First-principles data

| Crystal | Symmetry | Method | Remark | Result |
|---|---|---|---|---|
| Sr4GeN4 | C2/c, no. 15 | r²SCAN+rVV10 | - | magnetic moment 0.00 μB per formula unit |
| Zr2NbSb | I-42m | r²SCAN | - | total spin moment per formula unit 0.00 μB |
| Co8Nb3Ta | R3m, no. 160 | GGA-PBEsol | another spin order may be lower | net moment 2.39 μB/formula unit |
| C15b Ni5Zr | - | HSE | - | total moment μ_tot 2.05 μB per formula unit |
| CoPtHf4 | P4/mmm, no. 123 | DFT-LDA | - | net magnetic moment 0.00 μB per formula unit |
| TiK3Cl6 | P21/c, no. 14 | r²SCAN+U+rVV10 | the magnetic order is undecided | total spin moment 1.0 μB per formula unit |
| GeIrO3 | Pm, no. 6 | r²SCAN | the magnetic order is undecided | total spin moment 0.07 μB per formula unit |
| ZrGeSi | Fdd2, no. 43 | r²SCAN | - | magnetic moment per formula unit 0.00 μB |
| Au2Na2Si | Fdd2, no. 43 | r²SCAN | - | magnetic moment per formula unit 0.00 μB |
| Sc2BC2 | I4/mmm | r²SCAN | - | magnetic moment 0.00 μB/formula unit |
| HfMn6Sn6 | P6/mmm | GGA-PBE | other calculations of this phase find no net moment | total magnetic moment 12.73 μB/formula unit |
| CsCl-type RuV | - | GGA-PBE | - | magnetic moment 0.59 μB per formula unit |
| Ta3I4Cl3 | Pa-3, no. 205 | rev-vdW-DF2 | - | total magnetic moment 0.00 μB per formula unit |
| Zr3SbH | Pm-3m | r²SCAN | - | net magnetic moment 0.00 μB per formula unit |
| Cd2TeS | R3m | r²SCAN+rVV10 | - | total spin moment 0.00 μB per formula unit |
| Cr3N2 | R-3c, no. 167 | r²SCAN | the magnetic order is undecided | magnetic moment 2.12 μB/formula unit |
| Na2Si3B12 | P42/mmc, no. 131 | r²SCAN+rVV10 | - | net magnetic moment 0.00 μB/formula unit |
| PbNi3SbS2 | R-3m, no. 166 | r²SCAN | - | total spin moment 0.00 μB per formula unit |
| Mn3Pt20P6 | Fm-3m | GGA-PBE | another spin order may be lower | magnetic moment 14.2 μB/formula unit |
| Cu2Mo2Te5 | R-3 | r²SCAN+rVV10 | - | net moment per formula unit 0.00 μB |
| Tl6Na | P-6m2, no. 187 | r²SCAN | - | net moment 0.00 μB/formula unit |
| Ni4PdMnFe2 | P4/mmm, no. 123 | DFT-LDA | another spin order may be lower | total spin moment 8.77 μB/formula unit |
| Al2Na2K3RbH12 | P4/nmm, no. 129 | r²SCAN | - | total magnetic moment 0.00 μB/formula unit |
| LaCN2F | P21/m, no. 11 | r²SCAN+rVV10 | - | total magnetic moment 0.00 μB per formula unit |
| Cd3O2S | Cc, no. 9 | HSE | - | total spin moment 0.00 μB/formula unit |
| Mo4P7O24 | P-1, no. 2 | r²SCAN+U | - | magnetic moment 0.00 μB per formula unit |
| manganosite (manganous oxide) | - | PBE0 | in its own antiferromagnetic order | total magnetic moment per formula unit 0.00 μB |
| Ba5O8 | I4/mmm, no. 139 | r²SCAN | - | magnetic moment 0.00 μB/formula unit |
| CrWCl4F2 | P-1 | HSE | another spin order may be lower | M_tot per f.u. 2.0 Bohr magnetons |
| PtCo3 | Pmmn, no. 59 | GGA-PBEsol | - | total spin moment 5.51 μB/formula unit |
| Cu3TaTe4 | P-43m | r²SCAN | - | total magnetic moment 0.00 μB per formula unit |
| CoTi2WN5 | P3m1 | r²SCAN | - | total magnetic moment per formula unit 0.00 μB |